Computed values

| crystal | symmetry | theory | result |
|---|---|---|---|
| Na3NbSe2Te2 | Fmm2 | PET-OMat-S (machine-learned potential) | unit cell volume 960.2 Å³; number of atoms in the cell 32 |
| ZrN | P63/mmc | PBEsol | unit cell volume (4 atoms) 47.20 Å³; volume per atom 11.80 Å³ |